Calculated properties

* LiScF4 in I41/a, (001) surface, ending in 2 F over LiSc, from the bulk band edges: r²SCAN surface electron affinity 3.0 eV
* Ge5Si11 in Cm, (001) surface, ending in half a plane of Ge over Si, from the bulk band edges: HSE surface electron affinity 4.0 eV
* C16H12CoN6S2(100) slab in C2/c, No. 15, terminated by half a layer of H, with H, C, C, H, C, C, half a layer of H and C beneath, from the bulk band edges: HSE surface electron affinity 1.8 eV
* Hg2Zn3S4Se(010) slab in Cm, No. 8, 5.9-Å-thick slab: HSE surface electron affinity 3.9 eV
* BaCuSi2P3(10-2) slab in P21/m, No. 11, BaCu-terminated, with Si2P beneath, from the bulk band edges: r²SCAN surface electron affinity 3.1 eV
* NaP15 (sodium phosphide) in P-1, No. 2, (1-10) slab, terminated by half a layer of P, with 2 P, 2 P, P, half a layer of P and 2 P beneath, from the bulk band edges: r2SCAN+rVV10 surface electron affinity 4.4 eV
* AgZn2AlSe4 (silver zinc aluminum selenide) in I-42m, No. 121, (100) slab, 11.5-Å-thick slab: GGA-PBEsol surface electron affinity 4.7 eV
* Pb4SnSSe4(100) slab in I4/m, No. 87, 19.1-Å-thick slab: GGA-PBEsol surface electron affinity 4.0 eV
* sodium peroxide(110) slab in Cmce, No. 64, 4.3-Å-thick slab: N12-SX surface electron affinity 1.1 eV
* Ba3Sc2O6 (barium scandium oxide) in I4/mmm, No. 139, (103) slab, Ba-terminated, with 2 O beneath, from the bulk band edges: HSE surface electron affinity 0.4 eV
* aluminum antimonate(110) slab in I41md, No. 109, terminated by 2 O, with AlSb beneath, from the bulk band edges: r²SCAN surface electron affinity 6.1 eV